{"formula": "Pd2AgSb", "sg": "Fm-3m, no. 225", "xc": "HISS", "unit cell volume (Z = 4) [Å³]": 270.0, "volume per atom [Å³]": 16.87}
{"formula": "ZrTa2Al4", "sg": "I4/mmm", "xc": "r²SCAN+SOC", "unit cell volume (14 atoms) [Å³]": 243.7}
{"formula": "ScGaN2", "sg": "R-3m, no. 166", "xc": "r²SCAN", "unit cell volume (hexagonal axes) [Å³]": 124.4, "number of formula units Z": 3, "volume per atom [Å³]": 10.37}
{"formula": "Y2Au3Si", "sg": "Pmm2, no. 25", "xc": "r²SCAN", "unit cell volume (Z = 1) [Å³]": 125.5}
{"formula": "Pb2ZrTiO6", "sg": "Pmm2, no. 25", "xc": "SevenNet-0 (machine-learned potential)", "unit cell volume (10 atoms) [Å³]": 145.0, "volume per atom [Å³]": 14.50}
{"formula": "MgCu2O3", "sg": "Cmc21", "xc": "GGA-PBE", "unit cell volume (Z = 4) [Å³]": 287.3}
{"formula": "MgCd2PClI2", "sg": "Pm, no. 6", "xc": "GGA-PBEsol", "unit cell volume [Å³]": 227.5, "number of atoms in the cell": 7}
{"formula": "CuPtSe2", "sg": "P3m1", "xc": "r²SCAN+rVV10", "unit cell volume (Z = 1) [Å³]": 81.92, "volume per atom [Å³]": 20.48}
{"formula": "Sr3Ga4", "sg": "Immm, no. 71", "xc": "r²SCAN+SOC", "unit cell volume (14 atoms) [Å³]": 403.6}
{"formula": "Ba3Fe2RuO9", "sg": "P-3m1, no. 164", "xc": "r²SCAN+U", "unit cell volume [Å³]": 195.6, "number of formula units Z": 1}
{"formula": "Ti2Ir3Sn2", "sg": "R3m, no. 160", "xc": "GGA-PBEsol", "unit cell volume (hexagonal axes) [Å³]": 358.8, "number of atoms in the cell": 21}
{"formula": "Zr4NbPd3", "sg": "P4/mmm, no. 123", "xc": "r²SCAN+D3(BJ)", "unit cell volume [Å³]": 148.8, "number of atoms in the cell": 8}
{"formula": "SrNi2As2", "sg": "I4/mmm, no. 139", "xc": "r²SCAN", "unit cell volume [Å³]": 181.4, "number of formula units Z": 2}
{"formula": "Ir2AuSi4", "sg": "R-3m", "xc": "r²SCAN", "unit cell volume (hexagonal axes) [Å³]": 337.1, "number of atoms in the cell": 21}
{"formula": "CaVZnF6", "sg": "P312, no. 149", "xc": "r²SCAN+D3(BJ)", "unit cell volume (9 atoms) [Å³]": 117.7, "volume per atom [Å³]": 13.08}
{"formula": "Cu3Ga4Se8", "sg": "P1", "xc": "r²SCAN+rVV10", "unit cell volume [Å³]": 332.9, "number of formula units Z": 1, "volume per atom [Å³]": 22.19}
{"formula": "Ti3Nb4N7", "sg": "R-3m, no. 166", "xc": "GGA-PBEsol", "unit cell volume (hexagonal axes, 42 atoms) [Å³]": 419.7, "volume per atom [Å³]": 9.994}
{"formula": "rock-salt YSb", "sg": "Fm-3m", "xc": "vdW-DF2", "unit cell volume (Z = 4) [Å³]": 257.2}
{"formula": "Ba24LaO25", "sg": "C2, no. 5", "xc": "r²SCAN", "unit cell volume [Å³]": 2183, "number of atoms in the cell": 100}
{"formula": "SnGe3Se3Te", "sg": "Pm", "xc": "r²SCAN+rVV10", "unit cell volume [Å³]": 207.5, "number of formula units Z": 1, "volume per atom [Å³]": 25.94}
{"formula": "cubic ZrN", "xc": "PET-OMat-S (machine-learned potential)", "unit cell volume (Z = 4) [Å³]": 97.07}
{"formula": "TiAl3-type Pd3In", "sg": "I4/mmm, no. 139", "xc": "r²SCAN", "unit cell volume (8 atoms) [Å³]": 128.5, "volume per atom [Å³]": 16.06}
{"formula": "La2SbO2", "sg": "I4/mmm, no. 139", "xc": "DFT-LDA", "unit cell volume [Å³]": 217.2, "number of atoms in the cell": 10}
{"formula": "MoIrCo2", "sg": "P4/mmm", "xc": "GGA-PBE", "unit cell volume (Z = 1) [Å³]": 50.73}
{"formula": "MoMn2Ga", "sg": "P4/mmm", "xc": "SevenNet-0 (machine-learned potential)", "unit cell volume (Z = 1) [Å³]": 55.09}
{"formula": "Dy5Se7", "sg": "C2/m", "xc": "r²SCAN", "unit cell volume [Å³]": 618.5, "number of formula units Z": 2}
{"formula": "ScInAlN3", "sg": "Cm, no. 8", "xc": "PET-OMat-S (machine-learned potential)", "unit cell volume (24 atoms) [Å³]": 324.4}
{"formula": "Pb2SeTe", "sg": "P-6m2, no. 187", "xc": "r²SCAN", "unit cell volume (12 atoms) [Å³]": 475.1, "volume per atom [Å³]": 39.59}
{"formula": "NaAu5Ga3", "sg": "C2, no. 5", "xc": "r²SCAN", "unit cell volume [Å³]": 385.9, "number of atoms in the cell": 18, "volume per atom [Å³]": 21.44}
{"formula": "ThGe2", "sg": "Cmmm, no. 65", "xc": "r²SCAN", "unit cell volume [Å³]": 282.1, "number of formula units Z": 4}
{"formula": "TaMnCoAl", "sg": "F-43m", "xc": "DFT-LDA", "unit cell volume (Z = 4) [Å³]": 198.2}
{"formula": "LuZnGaO4", "sg": "P2/m", "xc": "r²SCAN", "unit cell volume [Å³]": 167.0, "number of formula units Z": 2}